DFT results

K2FeRuO6 (R3m) / DFT-r2SCAN / unit cell volume (hexagonal axes, Z = 3): 407.0 Å³
TiMo (Cmmm) / DFT-PBE / unit cell volume: 63.77 Å³ / number of formula units Z: 2
Cs2CaZn2Se3S (Cm) / DFT-PBEsol / unit cell volume (Z = 2): 501.6 Å³ / volume per atom: 27.87 Å³
orthorhombic In2 Ni1 Pd1 Zn2 Zr4 (Amm2) / SevenNet-l3i5 (machine-learned potential) (remark: doubtful: it relaxed to a cell whose proportions differ from the given one's by over 8%) / unit cell volume: 383.0 Å³ / number of atoms in the cell: 20
monoclinic Ge1 In2 O7 Si1 (Cm) / DFT-PBE / unit cell volume: 282.5 Å³ / number of atoms in the cell: 22
tetragonal Ga1 Li1 O2 (I-42d) / PET-OMAD-S (machine-learned potential) / unit cell volume: 172.3 Å³ / number of formula units Z: 4
cubic Mg1 Pd1 Sc1 Sn1 (F-43m) / AM05 / unit cell volume (Z = 4): 302.5 Å³
orthorhombic Mo1 Se8 W3 (Pmm2) / rev-vdW-DF2 / unit cell volume: 247.1 Å³ / number of formula units Z: 1
rhombohedral Be3 P4 Sb2 (R-3m) / r²SCAN+rVV10 / unit cell volume (hexagonal axes, 27 atoms): 476.0 Å³ / volume per atom: 17.63 Å³
rhombohedral Ga4 In3 P7 (R3m) / DFT-r2SCAN / unit cell volume (hexagonal axes, 42 atoms): 948.2 Å³
monoclinic Fe1 Se3 Ta1 (P2_1/m) / r²SCAN+D3(BJ) (remark: not the ground state) / unit cell volume (10 atoms): 218.8 Å³
orthorhombic Br1 Cs1 F4 (Immm) / DFT-r2SCAN / unit cell volume: 471.8 Å³ / number of atoms in the cell: 24